Task: estimate the r2SCAN meta-GGA result for intermetallic Ti3Ni12Ga (#187).
Answer: cell volume per atom 11.3 Å³/atom

Q: What does HSE06+D3(BJ) give for NbS2 (niobium sulfide) (#166) (+4.5% uniaxial strain along [1-100])?
A: The cell volume per atom is 18.9 Å³/atom.

Task: estimate the r2SCAN meta-GGA result for intermetallic Ti7Sn4 (#166).
Answer: cell volume per atom 19.2 Å³/atom

Q: What does r2SCAN meta-GGA give for LaRb3Sb2O8 (#164)?
A: The cell volume per atom is 19.7 Å³/atom.